Calculated properties

Na2B2S5 [Cmcm] by DFT-PBE => unit cell volume 949.0 Å³, number of formula units Z 4
RbCuTeSe3 [P2_12_12_1] by DFT (r2SCAN) => unit cell volume (Z = 4) 700.3 Å³
SrIn2SnO6 [R-3] by MACE-MPA-0+D3(BJ) (machine-learned potential) => unit cell volume (hexagonal axes, 30 atoms) 473.3 Å³, volume per atom 15.78 Å³
TmZnSn2 [P4/nmm] by SevenNet-0 (machine-learned potential) => unit cell volume 185.4 Å³, number of atoms in the cell 8, volume per atom 23.18 Å³